Calculated properties

Within r2SCAN+rVV10, La3Pt4Ga7 (No. 12) is found to have a unit cell volume (28 atoms) of 543.8 Å³.
NaK3ZrSe4 (No. 215) was studied in WC, where its unit cell volume (9 atoms) equals 439.2 Å³.